Calculated properties

- sulvanite Cu3NbSe4: PBE+D3(BJ)-ATM volume of the conventional unit cell (8 atoms) 175.0 Å³, volume per atom 21.88 Å³